Calculated properties

Calculations on RhSn2 [Fm-3m] with HSE06 hybrid DFT yield an elastic stiffness c44 of 32.18 GPa, a polycrystalline Poisson's ratio ν (Hill average) of 0.367, a polycrystalline P-wave velocity of 4.275 km/s, a polycrystalline shear wave velocity of 1.960 km/s and a θD^el of 238.3 K.

Calculations on La2PtPdP2 [P-6m2, No. 187] with PET-OMat-S (machine-learned potential) yield an elastic stiffness c44 of 37.70 GPa, a polycrystalline Poisson's ratio ν (Hill average) of 0.326, a polycrystalline P-wave velocity of 4.412 km/s, a polycrystalline shear wave velocity of 2.242 km/s and a θD^el of 270.1 K.

With SevenNet-0+D3(BJ) (machine-learned potential), we obtain for HgIn2S4 (mercury indium sulfide) [I-4, No. 82] an elastic stiffness c44 of 20.38 GPa, a polycrystalline Poisson's ratio ν (Hill average) of 0.326, a polycrystalline P-wave velocity of 3.077 km/s, a polycrystalline shear wave velocity of 1.563 km/s and a θD^el of 177.2 K.

With MACE-MPA-0 (machine-learned potential), we obtain for Fe5Pt3 [I4/mmm, No. 139] an elastic stiffness c44 of 106.9 GPa, a polycrystalline Poisson's ratio ν (Hill average) of 0.337, a polycrystalline P-wave velocity of 4.801 km/s, a polycrystalline shear wave velocity of 2.383 km/s and a θD^el of 333.7 K.

With PET-OMat-S (machine-learned potential), we obtain for Pb2LaS3 [P-3m1] an elastic stiffness c44 of 9.24 GPa, a polycrystalline Poisson's ratio ν (Hill average) of 0.426, a polycrystalline P-wave velocity of 2.376 km/s, a polycrystalline shear wave velocity of 0.851 km/s and a θD^el of 95.23 K.

With DFT (PBEsol), we obtain for CuSbN2 [I-42d] an elastic stiffness c44 of 56.55 GPa, a polycrystalline Poisson's ratio ν (Hill average) of 0.368, a polycrystalline P-wave velocity of 5.441 km/s, a polycrystalline shear wave velocity of 2.487 km/s and a θD^el of 353.3 K.

With BEEF-vdW, we obtain for Ag3TlTiS4 [P-43m, No. 215] an elastic stiffness c44 of 2.55 GPa, a polycrystalline Poisson's ratio ν (Hill average) of 0.415, a polycrystalline P-wave velocity of 2.764 km/s, a polycrystalline shear wave velocity of 1.053 km/s and a θD^el of 117.7 K.

With PET-MAD-S 1.6 (machine-learned potential), we obtain for LiHfNO [P-6m2, No. 187] an elastic stiffness c44 of 104.7 GPa and a polycrystalline Poisson's ratio ν (Hill average) of 0.302.

Calculations on rhombohedral BiAlO3 [R3c] with DFT (PBEsol) yield an elastic stiffness c44 of 71.79 GPa, a polycrystalline Poisson's ratio ν (Hill average) of 0.257, a polycrystalline P-wave velocity of 5.407 km/s, a polycrystalline shear wave velocity of 3.091 km/s and a θD^el of 459.9 K.

With PET-OMAD-S (machine-learned potential), we obtain for HfPd4Sn3 [R-3m, No. 166] an elastic stiffness c44 of 13.43 GPa, a polycrystalline Poisson's ratio ν (Hill average) of 0.407, a polycrystalline P-wave velocity of 3.414 km/s, a polycrystalline shear wave velocity of 1.353 km/s and a θD^el of 174.3 K.

Calculations on Zr2NbAu [P4/mmm, No. 123] with PET-MAD-S 1.6 (machine-learned potential) yield an elastic stiffness c44 of 58.05 GPa, a polycrystalline Poisson's ratio ν (Hill average) of 0.342, a polycrystalline P-wave velocity of 4.093 km/s, a polycrystalline shear wave velocity of 2.006 km/s and a θD^el of 246.6 K.

With PET-OMAD-S (machine-learned potential), we obtain for Ti3ZrIn2C2 [P-3m1, No. 164] an elastic stiffness c44 of 76.66 GPa, a polycrystalline Poisson's ratio ν (Hill average) of 0.222, a polycrystalline P-wave velocity of 5.952 km/s, a polycrystalline shear wave velocity of 3.558 km/s and a θD^el of 470.7 K.

With PET-OMat-S (machine-learned potential), we obtain for Mg2Cd2S3Se [P4/mmm, No. 123] an elastic stiffness c44 of 36.84 GPa, a polycrystalline Poisson's ratio ν (Hill average) of 0.263, a polycrystalline P-wave velocity of 5.077 km/s, a polycrystalline shear wave velocity of 2.881 km/s and a θD^el of 349.9 K.

With PET-OMAD-S (machine-learned potential), we obtain for W3As4 [I4/mmm, No. 139] an elastic stiffness c44 of 84.42 GPa, a polycrystalline Poisson's ratio ν (Hill average) of 0.244, a polycrystalline P-wave velocity of 4.747 km/s, a polycrystalline shear wave velocity of 2.763 km/s and a θD^el of 364.4 K.

Calculations on YPd2Tl3 [P6/mmm, No. 191] with PET-OMAD-S (machine-learned potential) yield an elastic stiffness c44 of 32.74 GPa, a polycrystalline Poisson's ratio ν (Hill average) of 0.357, a polycrystalline P-wave velocity of 3.329 km/s, a polycrystalline shear wave velocity of 1.572 km/s and a θD^el of 187.6 K.

Calculations on IrPdCuAl [F-43m] with HSE06 hybrid DFT yield an elastic stiffness c44 of 115.6 GPa, a polycrystalline Poisson's ratio ν (Hill average) of 0.323, a polycrystalline P-wave velocity of 5.131 km/s, a polycrystalline shear wave velocity of 2.625 km/s and a θD^el of 369.3 K.

With PET-MAD-S 1.6 (machine-learned potential), we obtain for BeCd4Se5 [R3m, No. 160] an elastic stiffness c44 of 16.20 GPa, a polycrystalline Poisson's ratio ν (Hill average) of 0.354, a polycrystalline P-wave velocity of 3.692 km/s, a polycrystalline shear wave velocity of 1.756 km/s and a θD^el of 197.4 K.

With PET-MAD-S 1.6 (machine-learned potential), we obtain for Y3Sc3AuSi2 [P-62m, No. 189] an elastic stiffness c44 of 53.91 GPa, a polycrystalline Poisson's ratio ν (Hill average) of 0.306, a polycrystalline P-wave velocity of 4.893 km/s, a polycrystalline shear wave velocity of 2.586 km/s and a θD^el of 302.1 K.

Calculations on CsK2BiF6 [R3, No. 146] with DFT (PBEsol) yield an elastic stiffness c44 of 11.79 GPa, a maximum phonon frequency at Γ (simulation cell) of 425.8 1/cm, a polycrystalline Poisson's ratio ν (Hill average) of 0.324, a polycrystalline P-wave velocity of 3.053 km/s, a polycrystalline shear wave velocity of 1.558 km/s and a θD^el of 187.7 K.

Calculations on BaAlSiF [P4/nmm] with PET-MAD-S 1.6 (machine-learned potential) yield an elastic stiffness c44 of 36.75 GPa, a polycrystalline Poisson's ratio ν (Hill average) of 0.245, a polycrystalline P-wave velocity of 4.863 km/s, a polycrystalline shear wave velocity of 2.824 km/s and a θD^el of 334.3 K.

Calculations on Ta3Ru4Zn [R-3m] with PET-OMat-S (machine-learned potential) yield an elastic stiffness c44 of 73.55 GPa, a polycrystalline Poisson's ratio ν (Hill average) of 0.335, a polycrystalline P-wave velocity of 5.046 km/s, a polycrystalline shear wave velocity of 2.512 km/s and a θD^el of 337.3 K.

Calculations on Ru2PtAl4 [R-3m, No. 166] with MACE-MPA-0 (machine-learned potential) yield an elastic stiffness c44 of 73.10 GPa, a polycrystalline Poisson's ratio ν (Hill average) of 0.303, a polycrystalline P-wave velocity of 6.005 km/s, a polycrystalline shear wave velocity of 3.192 km/s and a θD^el of 431.0 K.